First-principles data

## CrB-type CaSi (Cmcm), +1.6% biaxial strain in the (001) plane
r2SCAN meta-GGA results
lowest zone-centre optic mode frequency (negative when imaginary): 137.9 cm^-1
electron-phonon coupling constant λ: 0.268
electron MFP at 300 K: 8.805 nm

## orthorhombic TlOCl (thallium oxychloride) (No. 59)
rev-vdW-DF2 results
E_exfol: 11.7 meV/Å^2
monolayer electron affinity: 6.69 eV

## trigonal GaYN2 (No. 156)
PET-OMAD-S (machine-learned potential) results
remark: without LO-TO splitting
ω_max(Γ): 623 cm^-1

## HfNbN2 (P-6m2)
PW91 results
theoretical band gap: 0.00 eV